Simulation summary

Compound & Space group & Method & Remark & Anisotropy factor κ_lat(max)/κ_lat(min) at T = 300 K from the BTE with the HSE06 hybrid functional & Lattice thermal conductivity along the least conductive direction at 300 K (BTE, HSE06) [W m-1 K-1] & Tr(κph)/3 at 300 K at the HSE06 level [W m-1 K-1] \\
\hline
Mn2PbO6 & P-31m & Boltzmann equation in the hybrid HSE06 & without scattering by spins & 1.17 & 17.09 & 19.06 \\